{"formula": "tetragonal SrGaBi₂", "sg": "P4/nmm, #129", "xc": "r2SCAN+rVV10", "Re(ε) at 633 nm": 12, "ε″(633 nm)": 22}
{"formula": "a-(Al₂O₃)₀.₄₈₄(SiO₂)₀.₃₆₁(La₂O₃)₀.₁₅₆", "xc": "r2SCAN+rVV10", "remark": "a learned potential made the glass", "density [g cm⁻³]": 3.652, "elastic modulus (E) [GPa]": 94.574, "average cation CN": 4.771, "avg. bond length [Å]": 1.974, "formation energy [eV per atom]": -3.280}